Calculated properties

Within r²SCAN+U, KUCl₆ in C2, No. 5 is found to have an average electron effective mass of 32.00 m_e.
Within r2SCAN meta-GGA, Eu₂RuH₆ in Fm-3m, No. 225 is found to have an average electron effective mass of 1.10 m_e.